First-principles data

Calculations on ZrLa2S5 (space group Pnma) with PBE0 yield a volume of the conventional unit cell (Z = 4) of 701.4 Å³ and a volume per atom of 21.92 Å³.
Calculations on Pd2GeSi (space group P2_1/m) with DFT-PBE yield a volume of the conventional unit cell of 128.0 Å³, a number of formula units Z of 2 and a volume per atom of 16.00 Å³.
Calculations on Sn4PbSeTe4 (space group I4/mmm) with DFT-HSE06 yield a volume of the conventional unit cell of 631.5 Å³ and a number of atoms in the cell of 20.
Calculations on FeCo2CSn (space group P4/mmm) with PET-OMat-S (machine-learned potential) yield a volume of the conventional unit cell (5 atoms) of 56.41 Å³.
Calculations on Al2Ru3Mo (space group Cmmm) with DFT-PBEsol yield a volume of the conventional unit cell of 163.8 Å³ and a number of formula units Z of 2.
Calculations on BiFeO3 (space group Pm) with DFT-HSE06 yield a volume of the conventional unit cell (5 atoms) of 68.20 Å³.
With DFT (LDA), we obtain for YVO4 (space group Cmcm) a volume of the conventional unit cell of 338.7 Å³ and a number of formula units Z of 4.
Calculations on Sb2Se3 (space group Pnma) with MACE-MPA-0+D3(BJ) (machine-learned potential) yield a volume of the conventional unit cell (Z = 4) of 547.5 Å³.
Calculations on (C4H8O2)(Cl2) (space group C2/m) with DFT-r2SCAN yield a volume of the conventional unit cell of 342.4 Å³ and a number of formula units Z of 2.
Calculations on PdTiZr (space group P4/nmm) with BLYP yield a volume of the conventional unit cell (Z = 2) of 113.8 Å³.
With DFT-PBEsol, we obtain for AlInN2 (space group P3m1) a volume of the conventional unit cell of 51.66 Å³ and a number of atoms in the cell of 4.
Calculations on La5Ti4O15 (space group P21/c) with r²SCAN+U yield a volume of the conventional unit cell (96 atoms) of 1184 Å³.
Calculations on Ag3KBr4 (space group Pm-3m) with PET-OMAD-S (machine-learned potential) yield a volume of the conventional unit cell of 201.2 Å³ and a number of atoms in the cell of 8.
With DFT-r2SCAN, we obtain for K2Na2SSe (space group P4mm) a volume of the conventional unit cell of 174.3 Å³ and a number of formula units Z of 1.
With DFT-PBEsol, we obtain for Ag2Lu (space group I4/mmm) a volume of the conventional unit cell of 117.0 Å³ and a number of atoms in the cell of 6.
Calculations on Al4Ni2W3 (space group C222) with EAM (force field) yield a volume of the conventional unit cell of 288.4 Å³, a number of formula units Z of 2 and a volume per atom of 16.02 Å³.